Calculated properties

formula  symmetry  functional  remark  result
Zr2GeSiO8  I-4  PET-MAD-S 1.6 (machine-learned potential)  -  unit cell volume 243.9 Å³; number of formula units Z 2
Nb5P4  I4/m  r2SCAN  -  unit-cell volume 321.8 Å³; number of atoms in the cell 18; volume per atom 17.88 Å³
Cu2PuCl6  P2_1/c  r2SCAN+U+rVV10  -  volume of the unit cell (Z = 2) 431.1 Å³; volume per atom 23.95 Å³
CrMoIr8  P4/m  r2SCAN  -  conventional cell volume 141.8 Å³; number of formula units Z 1
cubic LaFeO3  Pm-3m  PET-OMat-S (machine-learned potential)  -  unit cell volume (Z = 1) 61.78 Å³
Sc2MoAl3  R-3m  r2SCAN  -  unit cell volume (hexagonal axes, 18 atoms) 324.7 Å³
Sr2PbO4  Pbam  r2SCAN+rVV10  -  unit-cell volume 216.9 Å³; number of atoms in the cell 14
Ga2AlC2  I4/mmm  PBEsol  -  conventional cell volume 119.5 Å³; number of formula units Z 2
Lu2ScAlO6  R3  PBEsol  -  unit cell volume (hexagonal axes, Z = 6) 688.5 Å³
BaZn2O3  Cmc2_1  r2SCAN  -  unit cell volume 357.4 Å³; number of atoms in the cell 24
LiScCu4  F-43m  PBEsol  -  unit cell volume 326.3 Å³; number of formula units Z 4
Ba2Pt2Sn  C2/c  r2SCAN  -  volume of the unit cell (Z = 4) 550.4 Å³
NaLiZnS2  P3m1  PET-OMat-S (machine-learned potential)  -  unit-cell volume 93.73 Å³; number of formula units Z 1
ordered WSe1.5S0.5  Cm  r2SCAN+D3(BJ)  -  unit-cell volume 239.4 Å³; number of atoms in the cell 12
ordered In0.5Ga0.5P0.25As0.75  Pm  LDA  -  unit cell volume 191.9 Å³; number of atoms in the cell 8
Cu2ZnCl4  P-42m  MS-B86bl  -  unit cell volume (7 atoms) 159.1 Å³
Zr3Ir2In3  P-62m  PBEsol  -  unit-cell volume (Z = 1) 157.6 Å³
Sc2AsSe  P6_3/mmc  r2SCAN+rVV10  -  unit cell volume 163.3 Å³; number of atoms in the cell 8; volume per atom 20.41 Å³
NbPdSi  Pnma  r2SCAN  -  cell volume V (12 atoms) 180.7 Å³; volume per atom 15.06 Å³
CoPd3PtNi4  Fmm2  r2SCAN  -  volume of the unit cell (Z = 4) 462.6 Å³
CuAu-ordered InGaP2  P-4m2  PBE  -  cell volume V 94.88 Å³; number of formula units Z 1
CaLaTe2  Pmmn  PBE  -  unit-cell volume (Z = 2) 266.2 Å³
LaFe2Si  R-3m  PET-OMat-S (machine-learned potential)  -  unit cell volume (hexagonal axes) 221.5 Å³; number of atoms in the cell 12; volume per atom 18.46 Å³
NbPb2  Fddd  SevenNet-l3i5 (machine-learned potential)  -  cell volume V (Z = 16) 1201 Å³
SnCd4SeTe4  R3m  LDA  -  cell volume V (hexagonal axes) 788.8 Å³; number of atoms in the cell 30
K4HgP2  R-3m  AM05  -  unit cell volume (hexagonal axes) 744.3 Å³; number of formula units Z 3; volume per atom 35.44 Å³
Sr3Mg2Al9  Immm  r2SCAN  -  cell volume V (28 atoms) 639.8 Å³; volume per atom 22.85 Å³
Dy2CuGa  P4/mmm  SevenNet-l3i5 (machine-learned potential)  not the ground state  unit cell volume (Z = 1) 87.19 Å³
Li3YAs2  P-3m1  PBEsol  -  unit cell volume 101.8 Å³; number of atoms in the cell 6
TaNbN2  P3m1  PBEsol  -  volume of the conventional unit cell 51.27 Å³; number of formula units Z 1; volume per atom 12.82 Å³
Ga5NP3As  R3m  GFN1-xTB (tight binding)  -  conventional cell volume (hexagonal axes) 628.2 Å³; number of atoms in the cell 30
Cu2Ni2O5  C2/c  r2SCAN+U  -  unit cell volume (Z = 4) 373.3 Å³